Calculated properties

HSE06 run on Ag2BiF6 (space group Pmn21) finished: calculated spin-resolved band gap (one channel) = 5.31 eV
HSE06 run on Ba6IrS2Br3 (space group C2/m) finished: calculated spin-resolved band gap (one channel) = 2.74 eV
HSE06 run on RbMnBeAs2 (space group I-4m2) finished: calculated spin-resolved band gap (one channel) = 2.15 eV